DFT results

[Boltzmann equation in r²SCAN] Li3 Nb1 P4 Sr2 [P-3m1], temperature: 300: direction-averaged lattice contribution to the thermal conductivity at 300 K from Boltzmann transport theory at the r2SCAN level = 3.47 W/mK, lowest directional κ_L at 300 K (r2SCAN, phonon BTE) = 3.15 W/mK, κ_L anisotropy (max/min) at 300 K from the r²SCAN phonon BTE = 1.30, r2SCAN BTE mode-averaged phonon linewidth normalized by frequency at 300 K = 1.70 %, off-diagonal fraction κ_OD/κ_L at 300 K (BTE, r2SCAN) = 4.67 %
[Boltzmann equation in r²SCAN+rVV10] Ga1 K1 Sb4 [Pnma], temperature: 300: direction-averaged lattice contribution to the thermal conductivity at 300 K from Boltzmann transport theory at the r2SCAN level = 1.66 W/mK, lowest directional κ_L at 300 K (r2SCAN, phonon BTE) = 0.72 W/mK, κ_L anisotropy (max/min) at 300 K from the r²SCAN phonon BTE = 4.88, r2SCAN BTE mode-averaged phonon linewidth normalized by frequency at 300 K = 1.46 %, off-diagonal fraction κ_OD/κ_L at 300 K (BTE, r2SCAN) = 4.58 %